crystal, method, unrelaxed W_sep [J/m^2], interfacial separation d_int [angstrom], work function Φ of the contact [eV]
MoTe2 monolayer in contact with Ag (100), r²SCAN+rVV10, 0.768, 2.80, 4.36